First-principles data

r²SCAN predicts that shandite-type Pd3Tl2S2 has an imaginary part of the dielectric constant due to interband transitions at 0.5 eV of 52, an imaginary part of the dielectric constant due to interband transitions at 0.75 eV of 27, an imaginary part of the dielectric constant due to interband transitions at 1 eV of 22, an imaginary part of the dielectric constant due to interband transitions at 1.25 eV of 21, an imaginary part of the dielectric constant due to interband transitions at 1.5 eV of 16 and an imaginary part of the dielectric constant due to interband transitions at 2 eV of 9.4.
r²SCAN gives Ba2Pd2Zn in C2/c, #15 an imaginary part of the dielectric constant due to interband transitions at 3 eV of 9.2 and an imaginary part of the dielectric constant due to interband transitions at 5 eV of 4.5.
r²SCAN predicts that YNi6Si4 in P-6m2, #187 has an imaginary part of the dielectric constant due to interband transitions at 3 eV of 10 and an imaginary part of the dielectric constant due to interband transitions at 5 eV of 9.7.
r²SCAN gives Mg3Rh2Ag in P4/mmm an imaginary part of the dielectric constant due to interband transitions at 3 eV of 8.1 and an imaginary part of the dielectric constant due to interband transitions at 5 eV of 3.7.
r2SCAN+U predicts that V2MoO6 in P42/mnm has an imaginary part of the dielectric constant due to interband transitions at 0.5 eV of 6.7, an imaginary part of the dielectric constant due to interband transitions at 0.75 eV of 5.7, an imaginary part of the dielectric constant due to interband transitions at 1 eV of 4.3, an imaginary part of the dielectric constant due to interband transitions at 1.25 eV of 4.1, an imaginary part of the dielectric constant due to interband transitions at 1.5 eV of 4.1 and an imaginary part of the dielectric constant due to interband transitions at 2 eV of 1.9.
r²SCAN gives hexagonal close-packed rhodium an imaginary part of the dielectric constant due to interband transitions at 0.5 eV of 149, an imaginary part of the dielectric constant due to interband transitions at 0.75 eV of 94, an imaginary part of the dielectric constant due to interband transitions at 1 eV of 70, an imaginary part of the dielectric constant due to interband transitions at 1.25 eV of 52, an imaginary part of the dielectric constant due to interband transitions at 1.5 eV of 49 and an imaginary part of the dielectric constant due to interband transitions at 2 eV of 36.
r²SCAN predicts that Hf3Ru4Ga in R-3m, #166 has an imaginary part of the dielectric constant due to interband transitions at 3 eV of 21 and an imaginary part of the dielectric constant due to interband transitions at 5 eV of 14.
r²SCAN gives NbV2Mo in Pmma an imaginary part of the dielectric constant due to interband transitions at 3 eV of 22 and an imaginary part of the dielectric constant due to interband transitions at 5 eV of 12.
r2SCAN+rVV10 predicts that TaNi2Sb2 in Pnma, #62 has an imaginary part of the dielectric constant due to interband transitions at 3 eV of 22 and an imaginary part of the dielectric constant due to interband transitions at 5 eV of 9.7.
r²SCAN gives NiIn2 in Fddd, #70 an imaginary part of the dielectric constant due to interband transitions at 3 eV of 26 and an imaginary part of the dielectric constant due to interband transitions at 5 eV of 6.2.
r²SCAN predicts that YScCu2Ga2 in P-3m1, #164 has an imaginary part of the dielectric constant due to interband transitions at 3 eV of 7.8 and an imaginary part of the dielectric constant due to interband transitions at 5 eV of 10.
r²SCAN predicts that La3In5 in Cmcm has an imaginary part of the dielectric constant due to interband transitions at 0.5 eV of 58, an imaginary part of the dielectric constant due to interband transitions at 0.75 eV of 38, an imaginary part of the dielectric constant due to interband transitions at 1 eV of 33, an imaginary part of the dielectric constant due to interband transitions at 1.25 eV of 27, an imaginary part of the dielectric constant due to interband transitions at 1.5 eV of 24 and an imaginary part of the dielectric constant due to interband transitions at 2 eV of 17.
r²SCAN predicts that Ba2Au6AlGe in Immm, #71 has an imaginary part of the dielectric constant due to interband transitions at 0.5 eV of 53, an imaginary part of the dielectric constant due to interband transitions at 0.75 eV of 44, an imaginary part of the dielectric constant due to interband transitions at 1 eV of 26, an imaginary part of the dielectric constant due to interband transitions at 1.25 eV of 16, an imaginary part of the dielectric constant due to interband transitions at 1.5 eV of 15 and an imaginary part of the dielectric constant due to interband transitions at 2 eV of 10.
r²SCAN predicts that Pt3AlB in R-3c, #167 has an imaginary part of the dielectric constant due to interband transitions at 0.5 eV of 0.80, an imaginary part of the dielectric constant due to interband transitions at 0.75 eV of 9.2, an imaginary part of the dielectric constant due to interband transitions at 1 eV of 12, an imaginary part of the dielectric constant due to interband transitions at 1.25 eV of 17, an imaginary part of the dielectric constant due to interband transitions at 1.5 eV of 16 and an imaginary part of the dielectric constant due to interband transitions at 2 eV of 21.
r2SCAN+rVV10 gives LaCrC in P4/nmm an imaginary part of the dielectric constant due to interband transitions at 0.5 eV of 29, an imaginary part of the dielectric constant due to interband transitions at 0.75 eV of 25, an imaginary part of the dielectric constant due to interband transitions at 1 eV of 22, an imaginary part of the dielectric constant due to interband transitions at 1.25 eV of 19, an imaginary part of the dielectric constant due to interband transitions at 1.5 eV of 17 and an imaginary part of the dielectric constant due to interband transitions at 2 eV of 17.
r²SCAN gives Mg2HfZrRh4 in P4/mmm, #123 an imaginary part of the dielectric constant due to interband transitions at 3 eV of 10 and an imaginary part of the dielectric constant due to interband transitions at 5 eV of 13.
r²SCAN predicts that LaMg4Cu in P-62m, #189 has an imaginary part of the dielectric constant due to interband transitions at 0.5 eV of 77, an imaginary part of the dielectric constant due to interband transitions at 0.75 eV of 57, an imaginary part of the dielectric constant due to interband transitions at 1 eV of 38, an imaginary part of the dielectric constant due to interband transitions at 1.25 eV of 31, an imaginary part of the dielectric constant due to interband transitions at 1.5 eV of 27 and an imaginary part of the dielectric constant due to interband transitions at 2 eV of 16.
r²SCAN predicts that Ba3YAl8 in R3m, #160 has an imaginary part of the dielectric constant due to interband transitions at 3 eV of 14 and an imaginary part of the dielectric constant due to interband transitions at 5 eV of 5.3.
r²SCAN predicts that Ca2In8Ga in P4/mmm, #123 has an imaginary part of the dielectric constant due to interband transitions at 0.5 eV of 180, an imaginary part of the dielectric constant due to interband transitions at 0.75 eV of 91, an imaginary part of the dielectric constant due to interband transitions at 1 eV of 58, an imaginary part of the dielectric constant due to interband transitions at 1.25 eV of 38, an imaginary part of the dielectric constant due to interband transitions at 1.5 eV of 32 and an imaginary part of the dielectric constant due to interband transitions at 2 eV of 18.
r²SCAN predicts that SrAu2ZnGa2 in P-3m1, #164 has an imaginary part of the dielectric constant due to interband transitions at 3 eV of 14 and an imaginary part of the dielectric constant due to interband transitions at 5 eV of 4.2.
r²SCAN gives Sr2MgCu2Zn in Ibam an imaginary part of the dielectric constant due to interband transitions at 0.5 eV of 74, an imaginary part of the dielectric constant due to interband transitions at 0.75 eV of 33, an imaginary part of the dielectric constant due to interband transitions at 1 eV of 28, an imaginary part of the dielectric constant due to interband transitions at 1.25 eV of 22, an imaginary part of the dielectric constant due to interband transitions at 1.5 eV of 20 and an imaginary part of the dielectric constant due to interband transitions at 2 eV of 14.
r²SCAN gives TiPd8 in I4/mmm an imaginary part of the dielectric constant due to interband transitions at 3 eV of 16 and an imaginary part of the dielectric constant due to interband transitions at 5 eV of 5.0.
r²SCAN gives Y2Ru5GeB2 in P4/mbm, #127 an imaginary part of the dielectric constant due to interband transitions at 3 eV of 15 and an imaginary part of the dielectric constant due to interband transitions at 5 eV of 11.
r²SCAN gives Sr2CaZn2 in P4/mbm, #127 an imaginary part of the dielectric constant due to interband transitions at 0.5 eV of 70, an imaginary part of the dielectric constant due to interband transitions at 0.75 eV of 46, an imaginary part of the dielectric constant due to interband transitions at 1 eV of 33, an imaginary part of the dielectric constant due to interband transitions at 1.25 eV of 22, an imaginary part of the dielectric constant due to interband transitions at 1.5 eV of 12 and an imaginary part of the dielectric constant due to interband transitions at 2 eV of 5.9.